First-principles data

compound  space group  method  result
Be2CdHgSe4  I-4  DFT-r2SCAN  unit cell volume (16 atoms) 356.2 Å³
Ba$_2$C  C2/m  DFT-r2SCAN  unit cell volume 229.4 Å³; number of atoms in the cell 6; volume per atom 38.24 Å³
lacunar spinel V$_4$AlS$_8$  F$\bar{4}$3m  SCAN  unit cell volume 906.9 Å³; number of formula units Z 4
BeLiAs  P6$_3$mc  DFT-r2SCAN  unit cell volume 80.33 Å³; number of formula units Z 2
Al$_5$NP$_4$  R3m  GFN1-xTB (tight binding)  unit cell volume (hexagonal axes) 594.4 Å³; number of formula units Z 3
NbTiB$_2$  Amm2  DFT-r2SCAN  unit cell volume (8 atoms) 87.92 Å³
ZrTe  F$\bar{4}$3m  PET-OMat-S (machine-learned potential)  unit cell volume 275.5 Å³; number of formula units Z 4
Sn$_3$C$_5$  P$\bar{4}$3m  DFT-PBEsol  unit cell volume 102.3 Å³; number of formula units Z 1
Cs2Rb2TeSe  Imma  MACE-MPA-0 (machine-learned potential)  unit cell volume (24 atoms) 1226 Å³
6H-CdI$_2$  P3m1  r2SCAN+D3(BJ)  unit cell volume (9 atoms) 325.8 Å³
Ti3W3SiGe2  P-62m  DFT-r2SCAN  unit cell volume (Z = 1) 138.6 Å³
Zn$_2$SiO$_4$ phase II  -  DFT-r2SCAN  unit cell volume 316.7 Å³; number of atoms in the cell 28